monoclinic Sn₃ZrSi₄S₂O₁₄ (Pm, monoclinic) by LDA → unit-cell volume (24 atoms) 296.1 Å³, volume per atom 12.34 Å³
AlGaO3 (R3c) by optB88-vdW → unit-cell volume (hexagonal axes, 30 atoms) 280.7 Å³, volume per atom 9.357 Å³
monoclinic Pt₄S₅Se₃ (Pm, monoclinic) by PBE+D3(BJ) → unit-cell volume 219.4 Å³, number of formula units Z 1
tetragonal Al₂FeMnCr₂ (P4mm, tetragonal) by r2SCAN → unit-cell volume 82.02 Å³, number of formula units Z 1
orthorhombic Mg₂CdS₂Se (Imm2, orthorhombic) by PET-OMat-S (machine-learned potential) → unit-cell volume 302.8 Å³, number of formula units Z 2, volume per atom 25.24 Å³
rhombohedral V₂Sm₃Se₆S₂ (R3̄c, rhombohedral) by PBE → unit-cell volume (hexagonal axes) 1920 Å³, number of atoms in the cell 78
orthorhombic HgAg₂SiSe₄ (Pmn2₁, orthorhombic) by HSE06 → unit-cell volume 416.2 Å³, number of formula units Z 2, volume per atom 26.01 Å³
tetragonal Hf₄SrBa₃O₁₂ (I4/mmm, tetragonal) by r2SCAN → unit-cell volume 576.4 Å³, number of formula units Z 2